Calculated properties

Within r²SCAN, largely disordered Al3Ca on amorphous HfO2 (remark: a learned potential made the glass; this method failed its lab check) is found to have an effective work function of 3.374 eV. a NbRh gate electrode on a-ZrO2 was studied in r²SCAN (remark: a learned potential made the glass; this method failed a lab check: effective work function on HfO₂), where its effective work function equals 4.08 eV. Within r²SCAN, a crystalline NbC gate electrode on a-HfSiO4, with 4.5 interfacial O atoms per nm² (remark: a learned potential made the glass; this method failed its lab check) is found to have an effective work function of 4.225 eV. crystalline NbRe on amorphous ZrO2 was studied in r²SCAN (remark: a learned potential made the glass; this method failed its lab check), where its effective work function equals 3.919 eV. an InPt gate electrode on a-ZrO2 was studied in r²SCAN (remark: a learned potential made the glass; this method failed a lab check: effective work function on HfO₂), where its effective work function equals 4.25 eV. a TiZr gate electrode on a-HfSiO4 was studied in r²SCAN (remark: a learned potential made the glass; this method failed a lab check: effective work function on HfO₂), where its effective work function equals 3.966 eV. Within r²SCAN, MnSc on amorphous Al2O3 (remark: a learned potential made the glass; this method failed a lab check: effective work function on HfO₂) is found to have an effective work function of 3.358 eV.